With PBEsol, we obtain for Zr2AuGa (Pmmm) a softest optical mode frequency at q = 0 (negative if unstable) of 99.67 cm-1.